Simulation summary

| formula | space group | case | theory | result |
|---|---|---|---|---|
| rubidium manganese ruthenium chloride RbMnRuCl6 | P312 | - | r2SCAN+U+rVV10 | conduction-band density-of-states effective mass 3.3 m_e; effective DOS N_c (T = 300 K) 1.5e+20 cm^-3; energy distance to the next-lowest conduction band with the same spin orientation 1.55 eV; ΔE from CBM to opposite-spin CBM 1.42 eV; hole effective mass 8.8 m_e; density of states effective mass of holes 6.9 m_e |
| intermetallic La2Rh3PdSn4 | P-4m2 | - | r2SCAN meta-GGA | absorption cross section per unit volume of a small sphere in water from 400 to 700 nm 24 μm²/μm³; absorption cross section per unit volume of a small sphere in water from 700 to 1350 nm 7.9 μm²/μm³ |
| intermetallic Ba8IrAu2Zn | P2/m | - | r2SCAN meta-GGA | EFG V_zz (Zn) -1.47 ×10²¹ V/m²; size of the Zn NMR quadrupolar coupling C_Q 4.35 MHz; highest nuclear quadrupole resonance frequency of zinc 1.21 MHz |
| CaSi on InP(001) | - | - | r2SCAN meta-GGA | interface energy E_int -0.463 J/m2 |
| nickel aluminum silicide Ni8Al2Si | C2/m | - | r2SCAN meta-GGA | volume 11 Å³/atom |
| silver zinc germanide Ag4Zn8Ge | Pmm2 | - | r2SCAN meta-GGA | plasma frequency 6.51 eV; rms electron group velocity at E_F 9.67 ×10⁵ m/s; λ × ρ_0 12.0 ×10⁻¹⁶ Ω m²; lowest plasma frequency ω_p 5.27 eV; Drude plasma energy (maximum over directions) 7.16 eV; figure of merit ρλ along the optimal transport axis 10.3 ×10⁻¹⁶ Ω m² |
| Ra5SiI5 | C2/m | - | r2SCAN+rVV10 | calculated SOC-corrected band gap 0.00 eV |
| potassium magnesium bromide K4MgBr6 | R-3c | 300 K | r2SCAN+rVV10 | lattice thermal conductivity κ_L in the a direction 0.45 W m⁻¹ K⁻¹; lattice thermal conductivity along [010] 0.45 W m⁻¹ K⁻¹; LTC along the c-axis 0.62 W m⁻¹ K⁻¹ |
| intermetallic LaZnGa | Ima2 | - | MACE-MPA-0 (machine-learned potential) | volume 23 Å³/atom |
| Cr2S3Se | P3m1 | P = 8 GPa | r2SCAN+D3(BJ) | ΔV/V -11.67 % |
| CsNaPtP2 | Cmcm | - | r2SCAN meta-GGA | r2SCAN gap without SOC 0.59 eV |
| intermetallic CaAlSn | Pnma | - | r2SCAN meta-GGA | absorption cross section per unit volume of a small sphere in water from 400 to 700 nm 12 μm²/μm³; absorption cross section per unit volume of a small sphere in water from 700 to 1350 nm 5.2 μm²/μm³ |
| intermetallic V2Fe | Cmcm | - | OFR2 | N(E) within ~0.2 eV of E_F 0.943 states/eV per atom |
| strontium calcium cadmium phosphide SrCaCdP2 | Cmc2_1 | - | r2SCAN+rVV10 | E_above_hull 0.0 meV/atom; cohesive energy 3.64 eV per atom; mass density 4.07 g/cm³ |
| Ca4As2S | I-42d | - | r2SCAN meta-GGA | size of the As NMR quadrupolar coupling C_Q 36.9 MHz; highest nuclear quadrupole resonance frequency of arsenic 19.8 MHz; EFG V_zz (S) 2.15 ×10²¹ V/m²; electric field gradient asymmetry η at the sulfur nucleus 0.00; size of the S NMR quadrupolar coupling C_Q 3.60 MHz; highest nuclear quadrupole resonance frequency of sulfur 1.80 MHz |
| rhombohedral NiBr2(0001)/rhombohedral SrCeN2(10-14) heterointerface | - | - | r2SCAN+rVV10 with HSE06 band edges | VBO (NiBr2 relative to SrCeN2) -1.77 eV; CBO (NiBr2 relative to SrCeN2) -0.46 eV |